Calculated properties

chromium germanium carbide MAX phase | optB86b-vdW | elastic constant C33 345 GPa | elastic constant C44 103 GPa | elastic constant C66 79.4 GPa
Ga2TeS4 (I4/m), holes | HSE06+SOC | Seebeck coefficient at 600 K (doping 1e+18 per cm³) 654 μV/K | Seebeck coefficient at 600 K (doping 1e+19 per cm³) 456 μV/K | Seebeck coefficient at 600 K (doping 1e+20 per cm³) 264 μV/K | Seebeck coefficient at 600 K (doping 1e+21 per cm³) 113 μV/K
CdSiAsP (I212121), Ce on Cd's site, in the growth that favours it most | r2SCAN with HSE06 band edges | formation energy with Fermi level at valence band top (charge +2) 1.13 eV | formation energy with Fermi level at valence band top (charge +1) 1.06 eV
Fm-3m ScS(100) on a P-3m1 ZrSe2(0001) substrate | r2SCAN+rVV10 (remark: this method failed a lab check: work of separation) | work of separation 0.78 J/m²
V2AuO6 (P-1) | r2SCAN+U | volume 15 Å³ per atom
PdNi2Y2 (Immm) | r2SCAN | mean interband ε2 from 800 to 2500 nm 33
RaLiSb (P6_3/mmc) | HSE06 | calculated least direct gap 1.37 eV | calculated band gap with spin-orbit coupling 1.14 eV | calculated least direct gap with spin-orbit coupling 1.14 eV
CaMn2Co5 (Cmcm) | r2SCAN | density 6.06 g/cm³ | energy above competing phases 45 meV/atom | cohesive energy 4.09 eV/atom | states at Fermi level 0.68 per eV per atom
Ti4La2O11 (C2/c), holes | HSE06+SOC | Seebeck coefficient at 300 K (doping 1e+18 per cm³) 728 μV/K | Seebeck coefficient at 300 K (doping 1e+19 per cm³) 530 μV/K | Seebeck coefficient at 300 K (doping 1e+20 per cm³) 333 μV/K | Seebeck coefficient at 300 K (doping 1e+21 per cm³) 141 μV/K
Co23Hf6 (Fm-3m) | r2SCAN | states at Fermi level with spin-orbit coupling 0.69 per eV per atom | cohesive energy with spin-orbit coupling 5.13 eV/atom
TiZr3Ba4O12 (I4mm), (100) surface plane, terminated by Ba4O4 over Zr3TiO8, from the bulk band edges | HSE06 | surface ionization energy 4.4 eV
vasilite (Pd16S7) | PBEsol+DMFT at 600 K with a fixed double counting | magnetic ions' share of the states at the poorer edge of the gap by DMFT, taken as 0 if there is no gap or a wide band sets it 0.00 %